HSE06 predicts that GaIn2Zr (space group No. 139) has a conventional cell volume (8 atoms) of 164.8 Å³ and a volume per atom of 20.60 Å³.

GAM gives IrLaZn (space group No. 187) (remark: doubtful: it relaxed to a cell whose proportions differ from the given one's by over 8%) a conventional cell volume (Z = 1) of 68.01 Å³.

r²SCAN gives SeY2Zn (space group No. 166) a volume of the conventional unit cell (hexagonal axes, Z = 3) of 295.3 Å³ and a volume per atom of 24.61 Å³.

r²SCAN+rVV10 gives Rb2TiI4Br2 (space group C2/m) a cell volume (Z = 2) of 656.6 Å³.

r²SCAN predicts that CdGa4N4O (space group No. 160) has a cell volume (hexagonal axes, Z = 6) of 716.4 Å³ and a volume per atom of 11.94 Å³.

PBEsol predicts that CaBi2SnO6 (space group R3) has a unit-cell volume (hexagonal axes, Z = 3) of 439.2 Å³.

PET-MAD-S 1.6 (machine-learned potential) gives Al3As7Ga2In2 (space group No. 160) a unit-cell volume (hexagonal axes, Z = 3) of 1026 Å³.

r²SCAN+rVV10 predicts that AgBr4K (space group No. 140) has a cell volume V (Z = 4) of 770.4 Å³.

optB88-vdW gives AgBiFN (space group No. 156) a volume of the conventional unit cell (Z = 1) of 78.06 Å³.

PET-OMat-S+D3(BJ) (machine-learned potential) predicts that Mg4Se5Te3Zn4 (space group No. 1) has a volume of the unit cell (16 atoms) of 423.8 Å³.

r²SCAN+U predicts that CoF6Fe (space group No. 13) has a volume of the unit cell (16 atoms) of 197.6 Å³ and a volume per atom of 12.35 Å³.

r²SCAN predicts that O6Rh2U (space group No. 136) has a unit cell volume of 212.6 Å³ and a number of formula units Z of 2.

r²SCAN+D3(BJ)-ATM predicts that CsNa2ScP2O8 (space group P-3m1) has a unit cell volume (Z = 1) of 189.3 Å³.

rev-vdW-DF2 predicts that Pb2SSe (space group No. 99) has a cell volume of 112.0 Å³ and a number of atoms in the cell of 4.

r²SCAN predicts that O6Si2Ti (space group No. 15) has a unit cell volume of 419.4 Å³ and a number of formula units Z of 4.

r²SCAN+rVV10 gives Ho2S3 (space group No. 12) a unit-cell volume of 498.0 Å³, a number of atoms in the cell of 20 and a volume per atom of 24.90 Å³.

MACE-MPA-0 (machine-learned potential) gives Na2BaNBr (space group P4/mmm) a unit cell volume (Z = 1) of 133.1 Å³.

r²SCAN gives H2Hf3N4 (space group No. 166) a unit-cell volume (hexagonal axes) of 286.5 Å³, a number of atoms in the cell of 27 and a volume per atom of 10.61 Å³.

r²SCAN predicts that Au2InLa8 (space group No. 12) has a unit cell volume of 706.4 Å³, a number of atoms in the cell of 22 and a volume per atom of 32.11 Å³.

PBEsol gives BaO6RuTi (space group No. 162) a cell volume (18 atoms) of 262.2 Å³.

PBEsol gives Cu3Au-type Pt3Sn a unit-cell volume (4 atoms) of 64.31 Å³.

PBE gives NiP2Zr (space group No. 129) a conventional cell volume of 116.8 Å³ and a number of atoms in the cell of 8.

HSEsol predicts that BiBr6Fr2Na (space group No. 225) has a unit cell volume (40 atoms) of 1485 Å³ and a volume per atom of 37.12 Å³.

r²SCAN predicts that Hf2TiN (space group Cmmm) has a unit-cell volume (Z = 2) of 131.0 Å³.

PBEsol gives Au3Ni3Sn2 (space group No. 38) a volume of the conventional unit cell (Z = 2) of 254.7 Å³ and a volume per atom of 15.92 Å³.

r²SCAN gives CdZn3Sn4N8 (space group P-4) a unit-cell volume of 223.8 Å³ and a number of formula units Z of 1.

r²SCAN+rVV10 predicts that HgZnAsO4 (space group P-1) has a cell volume V (14 atoms) of 222.2 Å³.

PBE+U predicts that Fe2HgN2O8 (space group No. 70) has a unit cell volume (104 atoms) of 1193 Å³.

r²SCAN predicts that Th6Mn23-type Zr6Fe23 (space group Fm-3m) has a volume of the unit cell (116 atoms) of 1622 Å³.

PET-MAD-S 1.6 (machine-learned potential) predicts that Hf2Ta2WC5 (space group Imm2) has a cell volume (20 atoms) of 227.5 Å³ and a volume per atom of 11.38 Å³.

PBE+D3(BJ) gives monoclinic InSe a cell volume (Z = 4) of 205.9 Å³ and a volume per atom of 25.74 Å³.

PET-OMAD-S (machine-learned potential) predicts that Al8O8Se3Te (space group No. 12) has a unit cell volume (40 atoms) of 616.1 Å³.